At the GGA-PBEsol level, Bi3AuO6 (space group P2/m) shows a V/N of 15 Å^3/atom.
At the r2SCAN with HSE06's shift level, amorphous Ge–Sb–S (9 at.% Ge, 13 at.% Sb and 78 at.% S) (remark: a learned potential made the glass; this method failed a lab check: Tauc gap, between like materials) shows a calculated Tauc gap of 2.016 eV.
According to r²SCAN, KZn13 (space group Fm-3c) has a calculated band gap E_g of 0.0 eV.
At the r²SCAN level, Ca9Sn3O2 (space group P-3m1) shows a bulk modulus B_0 of 49 GPa.
At the r2SCAN with HSE06 band edges level, an O vacancy defect (Vac_O) in Ga2MgO4 (space group P4122) (site 8d at 0.01 0.26 0.75, in the growth that favours it most) (remark: further charges may be stable) shows a formation energy ΔE_f with the Fermi level at the center of the bandgap of 0.86 eV.
At the r2SCAN+SOC level, InHgPSe (space group R3m) (remark: The undoped crystal's own electrons and holes change the coefficient by 10 μV/K or more up to 10¹⁸ per cm³ at 300 K, up to 10¹⁹ at 600 K and up to 10¹⁹ at 900 K, and the second set's often at heavier doping and lower temperature too. Those values, of which some even have their sign reversed, hang on the gap, and on giving electrons and holes the same relaxation time. r2SCAN usually makes a gap too narrow. HSE06 gives these bands a gap of 0.55 eV) shows a Seebeck coefficient S_a of the undoped material at room temperature of -245 μV K⁻¹, a Seebeck coefficient S_a of the undoped material at 600 K of -129 μV K⁻¹, a Seebeck coefficient S_a of the undoped material at 900 K of -89 μV K⁻¹, an undoped c-axis Seebeck coefficient at room temperature of -320 μV K⁻¹, an undoped c-axis Seebeck coefficient at 600 K of -180 μV K⁻¹ and an undoped c-axis Seebeck coefficient at 900 K of -139 μV K⁻¹.
At the r2SCAN+rVV10 level, Zn2Au2Ba3Sb4 (space group P-3m1) shows a mean Bader atomic volume of barium of 27.8 Å³, a mean Bader atomic volume of gold of 29.6 Å³, a mean Bader atomic volume of zinc of 19.7 Å³ and a mean Bader atomic volume of antimony of 36.9 Å³.
According to r2SCAN0, wurtzite InAs (+6.75% shear strain between [0001] and [1-100]) has a strain energy of 11.15 meV/atom and a τ of 1.930 GPa.
According to SevenNet-l3i5 (machine-learned potential), Hf2PbBaO6 (space group Imm2) has a V/N of 15 Å^3/atom.
At the r2SCAN+rVV10 level, Cs2ZnBiH (space group P21/m) shows an energy above the ground-state hull of 29 meV/atom, a crystal binding energy relative to isolated atoms of 2.02 eV per atom, a D_calc of 4.98 g/cm³ and a heat of formation with spin-orbit effects included of -0.386 eV per atom.
According to r2SCAN+U, VSiO3 (space group R-3) has a modulus of rigidity of 141 GPa and an E-modulus of 351 GPa.
At the r²SCAN level, a neutral O vacancy defect (Vac_O) in α-W2La2O9 (site 2i at 0.36 0.2 0.05, O-rich) shows a defect formation energy of 5.0 eV.
According to HSE, MoP2 (space group Cmc21) (at 9 GPa) has a mean density of states in a window of roughly ±0.2 eV centred on E_F of 0.110 states/eV per atom.
At the r2SCAN+rVV10 level, PuTbK2Te4 (space group P2/m) (remark: 4f levels left out) shows an energy above the ground-state hull of 0.0 meV/atom, a D_calc of 5.75 g/cm³ and a net magnetic moment excluding 4f moments of 0.00 μB per formula unit.
According to GGA-PBEsol, SnMn3N (space group Cmcm) has a formation energy per atom of -0.2 eV per atom.
According to r²SCAN, BaNi2Sb2 (space group I4/mmm) has an absolute value of eQV_zz/h at the nickel nucleus of 1.66 MHz, a highest pure quadrupole resonance frequency of nickel of 0.828 MHz, a V_zz(Sb) of 19.6 ×10²¹ V/m², an antimony electric field gradient (EFG) asymmetry parameter of 0.00, an absolute value of eQV_zz/h at the antimony nucleus of 258 MHz and a highest pure quadrupole resonance frequency of antimony of 77.4 MHz.